DFT results

PET-OMat-S (machine-learned potential) gives alpha-cristobalite SiO2 (P41212) a conventional cell volume (Z = 4) of 183.3 Å³.
r²SCAN+rVV10 gives MoPt5 (Cmmm) a conventional cell volume (Z = 2) of 181.1 Å³ and a volume per atom of 15.09 Å³.
MACE-MPA-0 (machine-learned potential) gives SrFe<sub>2</sub>SiP (#107) a conventional cell volume of 166.3 Å³, a number of formula units Z of 2 and a volume per atom of 16.63 Å³.
DFT (PBEsol) predicts that Au2Al (Cmc21) has a conventional cell volume of 202.7 Å³ and a number of atoms in the cell of 12.
r²SCAN+SOC gives Y<sub>4</sub>ZnAl<sub>3</sub> (#123) a conventional cell volume of 185.7 Å³ and a number of atoms in the cell of 8.
r2SCAN meta-GGA predicts that KLiNiO2 (P4/nmm) has a conventional cell volume (Z = 2) of 161.9 Å³.
r²SCAN+rVV10 gives ScHf<sub>2</sub>Zr<sub>2</sub> (#12) a conventional cell volume of 227.6 Å³, a number of formula units Z of 2 and a volume per atom of 22.76 Å³.
MACE-MPA-0 (machine-learned potential) predicts that TaWIr<sub>6</sub> (#187) has a conventional cell volume of 119.2 Å³, a number of atoms in the cell of 8 and a volume per atom of 14.90 Å³.
r²SCAN+U gives zircon-type HoCrO<sub>4</sub> a conventional cell volume of 310.8 Å³ and a number of formula units Z of 4.
r2SCAN meta-GGA gives HgPbSe<sub>2</sub> (#156) a conventional cell volume (Z = 1) of 137.5 Å³ and a volume per atom of 34.37 Å³.
DFT (PBE) predicts that AuAgCd<sub>2</sub> (#225) has a conventional cell volume of 309.3 Å³ and a number of formula units Z of 4.
r2SCAN meta-GGA gives CsRb<sub>2</sub>YNb<sub>2</sub>O<sub>8</sub> (#164) a conventional cell volume (Z = 1) of 269.4 Å³.